Calculated properties

When HgZnSSe (space group P3m1) is calculated with PET-OMAD-S (machine-learned potential), the volume of the unit cell is 94.70 Å³ and the number of formula units Z is 1.
When MgAu2ZnSn (space group P3m1) is calculated with PBEsol, the volume of the unit cell (5 atoms) is 97.95 Å³ and the volume per atom is 19.59 Å³.
We ran r2SCAN on N6NbSi2Ta (space group Pmm2) and found that its cell volume V is 140.5 Å³ and its number of formula units Z is 1.
When C2GeNb6Sn (space group Amm2) is calculated with r2SCAN, the volume of the conventional unit cell is 309.7 Å³ and the number of formula units Z is 2.
We ran r2SCAN+rVV10 on Ge2PdSe4 (space group P2/m) and found that its conventional cell volume is 173.4 Å³ and its number of formula units Z is 1.
When HoCuAgIn (space group P4/nmm) is calculated with r2SCAN, the unit-cell volume (8 atoms) is 153.2 Å³ and the volume per atom is 19.15 Å³.
We ran CHGNet 0.3.0 (machine-learned potential) on NbWFe2Co8 (space group P-4m2) and found that its unit-cell volume is 285.2 Å³, its number of atoms in the cell is 24 and its volume per atom is 11.88 Å³.
We ran r2SCAN on Th2Ti2Sb2O3 (space group I4/mmm) and found that its volume of the unit cell (18 atoms) is 329.4 Å³ and its volume per atom is 18.30 Å³.
When Hg4SSeTe3Zn (space group Cm) is calculated with r2SCAN, the unit cell volume is 611.3 Å³ and the number of formula units Z is 2.
When Al3CdGe2La3 (space group P-62m) is calculated with r2SCAN, the cell volume V is 214.8 Å³ and the number of formula units Z is 1.
We ran PBEsol on Li2PtSb (space group F-43m) and found that its unit cell volume (16 atoms) is 247.2 Å³.
When CuSiZn4 (space group P4/mmm) is calculated with PET-OMat-S (machine-learned potential), the unit cell volume (Z = 1) is 99.19 Å³.